Simulation summary

Bi2GeO5 (Pnma) | r²SCAN | energy offset between the first and second valence bands 0.00 eV
C11H10AgN3O3 (P2/c) | r2SCAN+rVV10 | E_above_hull 367 meV/atom | cohesive energy 4.87 eV per atom | ρ 2.08 g/cm3
AgCd2TlS4 (I-42m) | GGA-PBEsol | stiffness matrix element C44 23.45 GPa | ν_VRH 0.378 | longitudinal acoustic velocity (polycrystalline average) 3.807 km s⁻¹ | aggregate shear-wave velocity V_S 1.686 km s⁻¹ | Debye temperature from elastic constants 194.2 K
Rh5CuAl6(001) slab (Immm), t_film = 12.8 Å | r²SCAN | E_surf 1.7 J m⁻²
Al4ZrGeO10 (Amm2) | GGA-PBEsol | volume 11 Å^3/atom
Ta2FeCoPt4 (Cmmm) | GGA-PBEsol | longitudinal acoustic velocity (polycrystalline average) 4.991 km s⁻¹ | aggregate shear-wave velocity V_S 2.721 km s⁻¹ | Debye temperature from elastic constants 371.7 K
molybdenite (molybdenum disulfide) (P6_3/mmc), F dopant on a S site | HSE06 | donor level (+1/0) above E_v 0.55 eV | donor level (+1/0) below E_c 0.89 eV | acceptor level (0/-1) above E_v 1.41 eV | acceptor level (0/-1) below E_c 0.04 eV
WCo3 (I4/mmm) | r²SCAN (remark: metallic, and in good metals electrons carry most of the heat) | K/G 1.88 | P-wave velocity V_P 5.94 km s⁻¹ | transverse acoustic velocity 3.32 km s⁻¹ | mean sound velocity v_m 3.69 km s⁻¹ | Debye temperature T_D 487 K | κ_L,min 1.4 W/(m K)
V3Pd2 (I4/mmm), Ta dopant on a vanadium site (13-fold site), on 1 of 15 sublattice sites | GGA-PBEsol | density of states N(E) averaged over approximately E_F ± 0.4 eV 0.885 states/eV per atom
V3Rh4Pt (Pmma) | r²SCAN | number of 3d electrons per vanadium atom in filled states 3.8 | band center ε_3d − E_F of occupied V states -2.01 eV | number of 4d electrons per rhodium atom in filled states 8.2 | band center ε_4d − E_F of occupied Rh states -3.10 eV | number of 5d electrons per platinum atom in filled states 8.8 | band center ε_5d − E_F of occupied Pt states -4.29 eV
Ca3Ga(BO3)3 (R-3) | the RPA on the volume (on r2SCAN's orbitals) | RPA atomic volume 10.49 Å^3/atom
Ba6ON2F3 (C2/m) | r²SCAN | modulus of the nitrogen nuclear quadrupole coupling e²Qq/h 0.207 MHz | highest NQR transition frequency for N 0.156 MHz
Tl2NpW3O12 (R-3m) | r2SCAN+U | Tl-site V_zz 1.92 ×10²¹ V/m² | Tl-site field-gradient asymmetry parameter 0.00 | W-site V_zz -16.9 ×10²¹ V/m² | W-site field-gradient asymmetry parameter 0.86
C19H11Cl2MnN3 (P-1) | r2SCAN+rVV10 | number of 3d electrons per manganese atom in filled states 5.2 | occupied Mn 3d band centre relative to the VBM -1.95 eV | number of 2p electrons per carbon atom in filled states 2.6 | occupied C 2p band centre relative to the VBM -5.81 eV | number of 2p electrons per nitrogen atom in filled states 3.4 | occupied N 2p band centre relative to the VBM -5.20 eV
TiGa3 (Pm-3m), using the TiAl3 cell parameters | HSE03 | computed E_gap 0.0 eV; vs observed: unstrained TiGa3 (tetragonal, I4/mmm): band gap 0 eV (a metal, no gap)
Sr2NiRhGa4 (Amm2) | r²SCAN | L* value 76 | a* coordinate in CIELAB color space 5 | b* value 15 | chroma in the CIE L*a*b* colour space 16
MgZn2-type CaAl2 | r²SCAN | intraband plasma frequency 4.68 eV | rms Fermi velocity ⟨v_F²⟩^(1/2) 6.15 ×10⁵ m/s | ρλ 14.6 ×10⁻¹⁶ Ω m² | ω_p,min 4.05 eV | largest principal value of ω_p 4.96 eV | resistivity–mean free path product along the best axis 13.5 ×10⁻¹⁶ Ω m²
Ba2Ca3Sb4 (P2_1/c) | r2SCAN+rVV10 and r2SCAN | position of the strongest infrared absorption band 174 cm^-1 | maximum IR mode intensity 352 km/mol | summed IR intensity ΣI_IR 2094 km/mol | highest longitudinal-optic (LO) polar mode frequency 223 cm^-1
LaPdAl4Ge2 (R-3m) | r²SCAN | unscreened free-carrier plasma energy ħω_p 3.43 eV | lowest principal unscreened plasma frequency 2.32 eV | lowest bulk plasmon energy 15.06 eV | solar absorptance α_s (opaque) 50 % | luminous transmittance of a 10 nm thick film 18 % | energy width ΔE of the hyperbolic window 0.00 eV
Zr2Cu3 (P4/nmm) | r²SCAN | intraband plasma frequency 3.34 eV | rms Fermi velocity ⟨v_F²⟩^(1/2) 4.57 ×10⁵ m/s | ρλ 21.3 ×10⁻¹⁶ Ω m² | ω_p,min 2.17 eV | largest principal value of ω_p 3.79 eV | resistivity–mean free path product along the best axis 16.9 ×10⁻¹⁶ Ω m²
TlSbO3 (P-31c) | HSE06 | electronic part of the relative permittivity (ε_el) 4.07 | index of refraction 2.02 | birefringence Δn 0.060 | reflectivity below the band gap 0.114 | high-frequency polarizability α_∞ 10.4 Å³ per formula unit
Ce2N2H (P-3m1) | HSE06 | computed energy gap for one spin direction 2.89 eV
Ag3(NO3)2(N3) (Cmc21) | r²SCAN (remark: without LO-TO splitting) | highest optical phonon frequency at Γ 2139 cm^-1
WMnB (Pnma) | r2SCAN + SOC | spin-only magnetisation 0.70 T
Tl2U2HfSe6 (C2/m) | r2SCAN+rVV10 | N_v at 300 K 6.7e+19 cm^-3 | separation of the two highest valence bands in the VBM spin channel 0.00 eV | depth of the opposite-spin valence-band top below the VBM 1.44 eV
La2Ni4AgAs3 (P-4m2) | r²SCAN | interband part of Im ε(ω) at a photon energy of 0.5 eV 65 | interband part of Im ε(ω) at a photon energy of 0.75 eV 26 | interband part of Im ε(ω) at a photon energy of 1 eV 21 | interband part of Im ε(ω) at a photon energy of 1.25 eV 21 | interband part of Im ε(ω) at a photon energy of 1.5 eV 18 | interband part of Im ε(ω) at a photon energy of 2 eV 16
MgMnSe2(001) slab (P-4m2), outermost layer half a plane of Mg, subsurface Se | r2SCAN+rVV10 | computed surface electronic gap 1.89 eV
BaCa2Si3O9 (P-1), interstitial H | r2SCAN with HSE06 band edges | transition level (+1/-1) above E_v 4.18 eV | transition level (+1/-1) below E_c 2.33 eV
Cu2Al2TeS3 (C2) | r²SCAN | highest electromechanical coupling k² in the thickness-shear mode 0.3 % | maximum effective transverse piezoelectric coefficient e_31,f 0.13 C/m² | maximum energy harvesting figure of merit 0.2 GPa
W2N3 (ditungsten trinitride) (P6_3/mmc), at 3 GPa | r2SCAN+D3(BJ) | ΔV/V_0 -2.750 %
HfSSe (P3m1), biaxial ε_∥ = -1.6%, (0001) plane | rVV10 (remark: without LO-TO splitting) | highest optical phonon frequency at Γ 317 cm^-1
Ni6Cu5As (Immm) | r²SCAN | reflectivity at 450 nm 53 % | reflectivity at 550 nm 60 % | reflectivity at 633 nm 63 % | reflectivity at 650 nm 63 %